Calculated properties

[r2SCAN] Co2GeSc2 [Immm]: absorption of a small sphere in water (400 to 700 nm) = 15 μm²/μm³, absorption of a small sphere in water (700 to 1350 nm) = 5.0 μm²/μm³
[PBE0] monoclinic O2Zr, Al-Ga pair (Al_Zr–Ga_Zr): binding energy (positive if they attract) (Al_Zr(0) + Ga_Zr(0) → Al_Zr–Ga_Zr(0)) = 1.72 eV, binding energy (positive if they attract) (Al_Zr(-1) + Ga_Zr(-1) → Al_Zr–Ga_Zr(-2)) = 0.11 eV
[r2SCAN+U] FeO4V-II, for T = 600 K: frequency below which heat is carried in 100 nm grains (50%) = 101 cm-1, frequency below which heat is carried in 100 nm grains (90%) = 336 cm-1
[r2SCAN+rVV10] BaIn2Se4 [I422]: quadrupole coupling size (In) = 57.9 MHz, highest NQR line (In) = 9.55 MHz, field gradient Vzz (Se) = -23.2 ×10²¹ V/m², field gradient's asymmetry (Se) = 0.18
[HSE06] Mg2LaSbO6 [R3] (remark: doubtful): hole mass (harmonic mean over directions) = 2.292 m_e
[optB88-vdW] CdKRbTe [F-43m]: volume = 38 Å³/atom
[r2SCAN] Ge2InLa2 [P4/mbm], (210)-oriented surface, outermost layer half a layer of In, subsurface Ge: work function = 3.6 eV
[r2SCAN] Ni4PdPt4 [I4/mmm]: colour CIELAB (L*) = 87, colour CIELAB (a*) = -1, colour CIELAB (b*) = 5, colour CIELAB (C*) = 5
[r2SCAN] CaNa2Nb2O8Ta2 [Amm2]: density = 7.25 g/cm³, energy above competing phases = 55 meV/atom, cohesive energy = 6.33 eV/atom
[MACE-MPA-0 (machine-learned potential)] Cs2CuKRb2Sb2 [R-3m]: bulk modulus = 14 GPa
[r2SCAN] F11Nb2Sr [Ibam]: magnetisation = 0.054 T, spin polarisation at Fermi level = 100 %
[r2SCAN+rVV10] Cl6Fr3La [P42/m]: energy above hull = 8 meV/atom, density = 4.67 g/cm³, formation energy with spin-orbit coupling = -2.528 eV/atom
[r2SCANh] Mg2ZnSe2S [P21]: calculated least direct gap = 3.71 eV, density = 3.53 g/cm³, energy above competing phases = 24 meV/atom
[PBEsol] AlMo5 [Cmmm], with the lattice vectors of Nb5Al: calculated band gap = 0.0 eV
[HSE06] MnO9Sn2Sr3 [P-3m1], (01-11)-oriented surface, outermost layer Sr3O3, subsurface MnSn2O6, from the bulk band edges: surface electron affinity = 2.6 eV
[r2SCAN] AsBSi2 [I-42d], ε_biax = +1.5% in the (001) plane: calculated band gap = 0.2 eV